First-principles data

crystal, symmetry, method, result
(AsClF2)(AsCl2F), P1, r2SCAN meta-GGA, volume of the conventional unit cell (Z = 1) 209.0 Å³
SrGeO3, Pm-3m, MS2, unit cell volume 54.75 Å³; number of formula units Z 1; volume per atom 10.95 Å³